Computed values

## Mg$_2$Co$_2$NiSi (space group Cmcm), (011) slab
RPBE results
remark: on (011), next to Co, Mg, Ni and Si
RPBE activation energy for N$_2$ dissociation from the gas phase: 0.92 eV
dissociation barrier of adsorbed N$_2$ (RPBE): 1.43 eV
N$_2$ dissociation TS energy (RPBE): 0.92 eV
RPBE dissociative adsorption energy of N$_2$ (adjacent fragments): -0.96 eV